DFT results

According to r2SCAN, cubic LiBaLaTeO6 in F-43m has a closest Te–O contact distance of 1.92 Å, a closest Li–O contact distance of 2.08 Å, a closest Ba–O contact distance of 2.83 Å and a closest La–O contact distance of 2.83 Å.

At the r2SCAN+rVV10 with HSE06 band edges level, monolayer platinum ditelluride stacked on monolayer gallium selenide shows a conduction band lineup (PtTe2 measured from GaSe) of -0.548 eV.